1. BaPdAuBi2 (P21/m): r2SCAN+rVV10 imaginary part of the interband dielectric function at 0.5 eV 74, imaginary part of the interband dielectric function at 0.75 eV 42, imaginary part of the interband dielectric function at 1 eV 30, imaginary part of the interband dielectric function at 1.25 eV 21, imaginary part of the interband dielectric function at 1.5 eV 14, imaginary part of the interband dielectric function at 2 eV 13
2. CdZn2S2Se (C222), +1.5% biaxial strain in the (001) plane, other dimensions held: PBEsol total energy per atom referenced to zero strain 4.336 meV per atom, average of the two in-plane principal stresses (tension taken as positive) 2.274 GPa